First-principles data

- Fe2Se3S [Pm], at 600 K: r²SCAN upper cut-off frequency enclosing 50% of the integrated spectral thermal conductivity κ(ω) 111 cm-1, upper cut-off frequency enclosing 90% of the integrated spectral thermal conductivity κ(ω) 205 cm-1
- Rb₂AcSbTe₄ [P2/m, monoclinic]: r2SCAN+rVV10 shifted to the HSE06 gap calculated E_onset − E_g 0.34 eV, direct absorption onset at α = 10 μm⁻¹ 2.32 eV, direct optical absorption coefficient α at λ = 589 nm 1.6 per μm, ideal solar cell efficiency η (thickness L = 0.5 μm, direct absorption) 18.8 %
- LiN₃ (lithium nitride) [C2/m, monoclinic], H interstitial (Hᵢ): HSE06 (0/+) donor level above the valence band 2.17 eV, (0/+) donor level below the conduction band 2.85 eV, (-/0) acceptor level above the valence band 3.03 eV, (-/0) acceptor level below the conduction band 1.99 eV
- SrIrF6 [P-1]: r2SCAN shifted to the HSE06 gap n (λ = 589 nm, E at 36° to a) 1.68, refractive index at 589 nm at 42° to the c axis 1.77, refractive index at 589 nm for light polarized at 18° to b 1.83
- Al₄O₃(AsO₄)₂ [R32, rhombohedral]: r2SCAN+D4 formation energy -2.43 eV per atom
- GaTaO₄ (gallium tantalum oxide) [Cmmm, orthorhombic], electrons as charge carriers: r2SCAN+SOC peak τ-scaled power factor σS²/τ at 600 K under the constraint abs(S) ≥ 100 μV K⁻¹ 13 ×10¹⁰ W/(m K² s)
- YHfNb₂Ge₂ (yttrium hafnium niobium germanide) [P4mm, tetragonal]: PET-MAD-S 1.6 (machine-learned potential) softest optical mode frequency at q = 0 (negative if unstable) 100.7 cm-1
- Al₂SiS(110) slab [I-42d, tetragonal]: the study of adsorption in HSE06+D4 (starting from r2SCAN's structures) CO adsorption energy (HSE06+D4) -0.66 eV
- ZrV2Ru3 [P4/mmm], (110) surface, 8.4 Å film: r²SCAN calculated band gap 0.00 eV
- intermetallic Ag₆Ga₃Al₂ [R-3m, rhombohedral]: r²SCAN plasma frequency 7.63 eV, root-mean-square Fermi velocity 10.9 ×10⁵ m/s, resistivity–mean free path product (ρλ) 9.66 ×10⁻¹⁶ Ω m², lowest free-carrier plasma energy 6.28 eV, maximum plasma energy ħω_p 8.22 eV, best-axis ρλ 8.19 ×10⁻¹⁶ Ω m²
- amorphous Si:H (40 at.% H, ρ = 2.170 g/cm³): r2SCAN+rVV10 (remark: a learned potential made the glass) Cahill-Pohl lower limit to the thermal conductivity at room temperature 1.2 W m⁻¹ K⁻¹, Cahill–Pohl κ_min in the high-temperature limit 1.5 W m⁻¹ K⁻¹, longitudinal acoustic (LA) sound velocity v_LA 7.15 km/s, shear wave velocity 3.92 km/s
- Ge [P4₂/mnm, tetragonal]: GFN1-xTB (tight binding) energy relative to the diamond cubic phase 48.02 meV/atom